Calculated properties

When KSr2Cr2F11 (I4/mmm) is calculated with r2SCAN with spin–orbit coupling, the μ_orb of Cr (spins ∥ c) is -0.024 Bohr magnetons and the m_orb(Cr) for M ∥ a is -0.025 Bohr magnetons. We ran r2SCAN with spin–orbit coupling on ScNi2Pt (P4/mmm) and found that its μ_orb of Ni (spins ∥ c) is 0.027 Bohr magnetons, its μ_orb of Pt (spins ∥ c) is 0.024 Bohr magnetons and its m_orb(Pt) for M ∥ a is 0.035 Bohr magnetons. When CuCoOS (P21/m) is calculated with r2SCAN with spin–orbit coupling, the orbital magnetic moment of copper with spins along the b axis is 0.025 Bohr magnetons, the orbital magnetic moment of cobalt with spins along the b axis is 0.085 Bohr magnetons and the orbital magnetic moment of oxygen with spins along the b axis is 0.000 Bohr magnetons. We ran r2SCAN with spin–orbit coupling on Zr6CoRh (I4/mmm) and found that its μ_orb of Co (spins ∥ c) is 0.052 Bohr magnetons, its μ_orb of Rh (spins ∥ c) is 0.012 Bohr magnetons and its m_orb(Co) for M ∥ a is 0.057 Bohr magnetons. When SrCrMnP2 (I-4m2) is calculated with r2SCAN with spin–orbit coupling, the μ_orb of Cr (spins ∥ c) is -0.017 Bohr magnetons. When VMnGa5 (Cmmm) is calculated with r2SCAN with spin–orbit coupling, the m_orb(V) for M ∥ a is -0.003 Bohr magnetons and the orbital magnetic moment of vanadium with spins along the b axis is 0.000 Bohr magnetons. When La2MnPt6B (R-3m) is calculated with r2SCAN with spin–orbit coupling, the μ_orb of La (spins ∥ c) is -0.001 Bohr magnetons, the μ_orb of Mn (spins ∥ c) is 0.000 Bohr magnetons, the μ_orb of Pt (spins ∥ c) is 0.004 Bohr magnetons and the m_orb(Pt) for M ∥ a is 0.008 Bohr magnetons. When NbFeGe (P-62m) is calculated with r2SCAN with spin–orbit coupling, the μ_orb of Nb (spins ∥ c) is 0.002 Bohr magnetons and the μ_orb of Fe (spins ∥ c) is 0.070 Bohr magnetons. When VCrMn3 (Cmcm) is calculated with r2SCAN with spin–orbit coupling, the orbital magnetic moment of vanadium with spins along the b axis is -0.021 Bohr magnetons and the m_orb(V) for M ∥ a is -0.021 Bohr magnetons. We ran r2SCAN with spin–orbit coupling on V2CuGa (Pmmm) and found that its orbital magnetic moment of vanadium with spins along the b axis is -0.017 Bohr magnetons and its m_orb(V) for M ∥ a is -0.019 Bohr magnetons. We ran r2SCAN with spin–orbit coupling on SrMnAl3 (Pm-3m) and found that its m_orb(Mn) for M ∥ a is 0.009 Bohr magnetons. When Co3PtAl4 (P4/mmm) is calculated with r2SCAN with spin–orbit coupling, the μ_orb of Pt (spins ∥ c) is 0.022 Bohr magnetons and the m_orb(Pt) for M ∥ a is -0.001 Bohr magnetons. When NiPd5Cu2 (Pbam) is calculated with r2SCAN with spin–orbit coupling, the m_orb(Ni) for M ∥ a is 0.068 Bohr magnetons and the orbital magnetic moment of nickel with spins along the b axis is 0.073 Bohr magnetons. When RbFeTe2 (C2/c) is calculated with r2SCAN with spin–orbit coupling, the m_orb(Fe) for M ∥ [201] is 0.114 Bohr magnetons and the orbital magnetic moment of iron with spins along the b axis is 0.115 Bohr magnetons. We ran r2SCAN with spin–orbit coupling on CrMnAu2 (I-4m2) and found that its μ_orb of Cr (spins ∥ c) is -0.032 Bohr magnetons. When TiNiRhPt (Pmmm) is calculated with r2SCAN with spin–orbit coupling, the μ_orb of Ti (spins ∥ c) is -0.004 Bohr magnetons and the orbital magnetic moment of nickel with spins along the b axis is 0.029 Bohr magnetons. We ran r2SCAN with spin–orbit coupling on Fe4Rh2Pd3 (P-3m1) and found that its orbital moment of Rh with magnetisation in the [0.09 0.05 1] direction is 0.059 Bohr magnetons and its orbital moment of Rh with magnetisation in the [1 0.50 −0.02] direction is 0.056 Bohr magnetons. When NbCoRuIn (F-43m) is calculated with r2SCAN with spin–orbit coupling, the μ_orb of Co (spins ∥ c) is 0.056 Bohr magnetons and the m_orb(Co) for M ∥ a is 0.053 Bohr magnetons. We ran r2SCAN with spin–orbit coupling on Mn4Pd5Cu (Pmmm) and found that its μ_orb of Cu (spins ∥ c) is 0.005 Bohr magnetons and its m_orb(Cu) for M ∥ a is 0.005 Bohr magnetons. We ran r2SCAN with spin–orbit coupling on Sr3ScCrO6 (R-3c) and found that its μ_orb of Cr (spins ∥ c) is -0.021 Bohr magnetons and its m_orb(Cr) for M ∥ a is -0.022 Bohr magnetons. When K5CrO4F2 (Amm2) is calculated with r2SCAN with spin–orbit coupling, the orbital magnetic moment of chromium with spins along the b axis is -0.008 Bohr magnetons and the m_orb(Cr) for M ∥ a is -0.008 Bohr magnetons. When Cs3VCl6·4H2O (Immm) is calculated with r2SCAN with spin–orbit coupling, the m_orb(V) for M ∥ a is -0.031 Bohr magnetons and the μ_orb of V (spins ∥ c) is -0.032 Bohr magnetons. When NiRh2Pd (P4/mmm) is calculated with r2SCAN with spin–orbit coupling, the μ_orb of Ni (spins ∥ c) is 0.075 Bohr magnetons and the m_orb(Ni) for M ∥ a is 0.058 Bohr magnetons. We ran r2SCAN with spin–orbit coupling on V2CSe (P6_3/mmc) and found that its μ_orb of V (spins ∥ c) is -0.006 Bohr magnetons, its μ_orb of Se (spins ∥ c) is 0.002 Bohr magnetons, its m_orb(V) for M ∥ a is -0.007 Bohr magnetons and its m_orb(Se) for M ∥ a is 0.001 Bohr magnetons. We ran r2SCAN with spin–orbit coupling on MgV2Ir3 (P4/mmm) and found that its μ_orb of V (spins ∥ c) is 0.057 Bohr magnetons and its m_orb(V) for M ∥ a is 0.018 Bohr magnetons. When Ti3Fe2Co (P-3m1) is calculated with r2SCAN with spin–orbit coupling, the μ_orb of Co (spins ∥ c) is 0.041 Bohr magnetons and the m_orb(Co) for M ∥ a is 0.041 Bohr magnetons. We ran r2SCAN with spin–orbit coupling on Fe7Co (Immm) and found that its m_orb(Co) for M ∥ a is 0.064 Bohr magnetons and its orbital magnetic moment of cobalt with spins along the b axis is 0.061 Bohr magnetons. We ran r2SCAN with spin–orbit coupling on K2MnF5·H2O (P2_1/m) and found that its orbital magnetic moment of manganese with spins along the b axis is -0.025 Bohr magnetons. When Co3NiGa4 (P4/mmm) is calculated with r2SCAN with spin–orbit coupling, the m_orb(Ni) for M ∥ a is 0.006 Bohr magnetons. We ran r2SCAN with spin–orbit coupling on SrCrOsO6 (P312) and found that its μ_orb of Cr (spins ∥ c) is -0.109 Bohr magnetons, its μ_orb of Os (spins ∥ c) is -0.099 Bohr magnetons, its m_orb(Cr) for M ∥ [1 −1 0] is -0.056 Bohr magnetons and its m_orb(Os) for M ∥ [1 −1 0] is -0.151 Bohr magnetons. We ran r2SCAN with spin–orbit coupling on Fe2NiIr6 (P4_2/mnm) and found that its μ_orb of Fe (spins ∥ c) is 0.082 Bohr magnetons and its m_orb(Fe) for M ∥ [110] is 0.084 Bohr magnetons. When MnFeSi4 (P4/mmm) is calculated with r2SCAN with spin–orbit coupling, the μ_orb of Mn (spins ∥ c) is 0.004 Bohr magnetons, the μ_orb of Fe (spins ∥ c) is -0.004 Bohr magnetons and the m_orb(Fe) for M ∥ a is -0.004 Bohr magnetons.